Simulation summary

Task: estimate the r²SCAN result for In2AlF6 (space group C2/m).
Answer: cell volume V 248.0 Å³ and number of formula units Z 2